Q: What does DFT-PBEsol give for Cd4Hg4TeS3Se4 [R3m]?
A: The unit cell volume (hexagonal axes, 48 atoms) is 1342 Å³.

Task: estimate the WC result for InAuSn [F-43m].
Answer: cell volume V (Z = 4) 288.7 Å³ and volume per atom 24.06 Å³

Task: estimate the PET-MAD-S 1.6 (machine-learned potential) result for lonsdaleite-type Sn.
Answer: cell volume (4 atoms) 142.1 Å³ and volume per atom 35.53 Å³

Task: estimate the HSE06+D3(BJ) result for Hf2TiS6 [P-3m1].
Answer: unit cell volume (Z = 1) 181.3 Å³ and volume per atom 20.14 Å³

Task: estimate the DFT-HSE06 result for Na2CuSiS2Se2 [Fmm2].
Answer: volume of the conventional unit cell 762.2 Å³ and number of formula units Z 4

Q: What does SevenNet-l3i5 (machine-learned potential) give for Cs2ZrCl6 [Fm-3m]?
A: The unit cell volume is 1247 Å³ and the number of formula units Z is 4.

Task: estimate the BEEF-vdW result for RbKSb2F8 [C2].
Answer: cell volume (24 atoms) 495.6 Å³

Q: What does MACE-MPA-0 (machine-learned potential) give for Y2Lu2S3O4 [Amm2]?
A: The unit cell volume (Z = 2) is 368.4 Å³ and the volume per atom is 16.74 Å³.

Q: What does r²SCAN+rVV10 give for Sc2Rh4ZnAl [R-3m]?
A: The cell volume (hexagonal axes, Z = 3) is 351.2 Å³.

Task: estimate the DFT (LDA) result for Rb2ZnCl2Br2 [I4/mmm].
Answer: unit-cell volume 389.8 Å³ and number of formula units Z 2

Task: estimate the revTPSS result for CdSiO3 [P2_1/c].
Answer: unit cell volume (60 atoms) 774.0 Å³

Q: What does DFT-r2SCAN give for CsHg8 [I4/mmm]?
A: The cell volume (Z = 2) is 574.2 Å³.

Q: What does SevenNet-0 (machine-learned potential) give for Cs2RbYF6 [Fm-3m]?
A: The volume of the conventional unit cell (40 atoms) is 948.5 Å³.

Q: What does PET-MAD-S 1.6 (machine-learned potential) give for GaAlN2 [C2/m]?
A: The volume of the conventional unit cell is 140.6 Å³ and the number of formula units Z is 4.

Q: What does rVV10 give for ZrMoSe4 [Cm]?
A: The unit-cell volume (12 atoms) is 278.2 Å³ and the volume per atom is 23.19 Å³.

Q: What does DFT (LDA) give for Sn2Pb5Si [R3m]?
A: The unit cell volume (hexagonal axes) is 866.9 Å³ and the number of formula units Z is 3.